Computed values

| formula | method | remark | result |
|---|---|---|---|
| interface of In0.125Ga0.875As with Ge, pseudomorphic on GaAs(110) | HSE06 with spin–orbit coupling | - | VBO (In0.125Ga0.875As relative to Ge) -0.499 eV; theoretical band gap of In0.125Ga0.875As 1.108 eV; theoretical band gap of Ge 0.711 eV |
| interface of NaTaO3 with NaSbO3, pseudomorphic on NaSbO3(001) | a dielectric-dependent hybrid with spin–orbit coupling | - | VBO (NaTaO3 relative to NaSbO3) 0.562 eV; theoretical band gap of NaTaO3 4.484 eV; theoretical band gap of NaSbO3 3.815 eV |
| interface of BaSnO3 with Sr0.5Pb0.5Zr0.5Ti0.5O3, pseudomorphic on BaSnO3(001) | a dielectric-dependent hybrid with spin–orbit coupling | - | VBO (BaSnO3 relative to Sr0.5Pb0.5Zr0.5Ti0.5O3) -1.348 eV; theoretical band gap of BaSnO3 3.031 eV; theoretical band gap of Sr0.5Pb0.5Zr0.5Ti0.5O3 3.319 eV |
| interface of Ge with ZnSe0.75Te0.25, pseudomorphic on Ge(110) | HSE06 with spin–orbit coupling | - | VBO (Ge relative to ZnSe0.75Te0.25) 1.090 eV; theoretical band gap of Ge 0.716 eV; theoretical band gap of ZnSe0.75Te0.25 1.953 eV |
| interface of PbHf0.75Sn0.25O3 with KTa0.75Nb0.25O3, pseudomorphic on NdScO3(001) | a dielectric-dependent hybrid with spin–orbit coupling | - | VBO (PbHf0.75Sn0.25O3 relative to KTa0.75Nb0.25O3) 0.722 eV; theoretical band gap of PbHf0.75Sn0.25O3 3.080 eV; theoretical band gap of KTa0.75Nb0.25O3 3.395 eV |
| interface of β-In0.5Ga1.5O3 with β-Al0.5In0.25Ga1.25O3, pseudomorphic on β-In0.5Ga1.5O3(010) | a dielectric-dependent hybrid with spin–orbit coupling | this method failed a lab check: barrier for holes | VBO (β-In0.5Ga1.5O3 relative to β-Al0.5In0.25Ga1.25O3) -0.058 eV |
| interface of Si0.875Ge0.0625Sn0.0625 with Si0.3125Ge0.6875, pseudomorphic on Si0.5Ge0.5(001) | HSE06 with spin–orbit coupling | - | VBO (Si0.875Ge0.0625Sn0.0625 relative to Si0.3125Ge0.6875) -0.371 eV; theoretical band gap of Si0.875Ge0.0625Sn0.0625 0.894 eV; theoretical band gap of Si0.3125Ge0.6875 0.892 eV |
| interface of Zn0.4375Mg0.5625Se0.3125Te0.6875 with InAs0.25P0.4375Sb0.3125, pseudomorphic on GaSb(110) | HSE06 with spin–orbit coupling | - | VBO (Zn0.4375Mg0.5625Se0.3125Te0.6875 relative to InAs0.25P0.4375Sb0.3125) -0.827 eV; theoretical band gap of Zn0.4375Mg0.5625Se0.3125Te0.6875 2.307 eV |
| Al0.4375Ga0.5625N/Al0.625Ga0.375N on AlN(0001) | HSE06 with spin–orbit coupling | this method failed a lab check: barrier for holes | VBO (Al0.4375Ga0.5625N relative to Al0.625Ga0.375N) 0.154 eV |
| interface of β-Al1.5Ga0.5O3 with β-Al0.25Ga1.75O3, pseudomorphic on β-Al1.25Ga0.75O3(001) | a dielectric-dependent hybrid with spin–orbit coupling | this method failed a lab check: barrier for holes | VBO (β-Al1.5Ga0.5O3 relative to β-Al0.25Ga1.75O3) -0.253 eV |
| interface of ZnTe with In0.875Al0.125P, pseudomorphic on InAs0.3125P0.6875(110) | HSE06 with spin–orbit coupling | - | VBO (ZnTe relative to In0.875Al0.125P) 0.470 eV; theoretical band gap of ZnTe 2.01 eV; theoretical band gap of In0.875Al0.125P 1.36 eV |
| interface of β-Al0.25Ga1.75O3 with β-AlIn0.25Ga0.75O3, pseudomorphic on β-AlIn0.25Ga0.75O3(001) | a dielectric-dependent hybrid with spin–orbit coupling | this method failed a lab check: barrier for holes | VBO (β-Al0.25Ga1.75O3 relative to β-AlIn0.25Ga0.75O3) 0.144 eV |
| interface of La0.5Bi0.5GaO3 with K0.5Ag0.5SbO3, pseudomorphic on La0.5Bi0.5GaO3(001) | a dielectric-dependent hybrid with spin–orbit coupling | - | VBO (La0.5Bi0.5GaO3 relative to K0.5Ag0.5SbO3) 0.207 eV; theoretical band gap of La0.5Bi0.5GaO3 4.082 eV; theoretical band gap of K0.5Ag0.5SbO3 1.195 eV |
| interface of β-Al0.75Ga1.25O3 with β-Al0.75In0.25GaO3, pseudomorphic on β-AlGaO3(−201) | a dielectric-dependent hybrid with spin–orbit coupling | this method failed a lab check: barrier for holes | VBO (β-Al0.75Ga1.25O3 relative to β-Al0.75In0.25GaO3) -0.232 eV |
| interface of KNbO3 with SrZr0.75Ti0.25O3, pseudomorphic on PrScO3(001) | a dielectric-dependent hybrid with spin–orbit coupling | - | VBO (KNbO3 relative to SrZr0.75Ti0.25O3) 0.333 eV; theoretical band gap of KNbO3 2.821 eV; theoretical band gap of SrZr0.75Ti0.25O3 4.737 eV |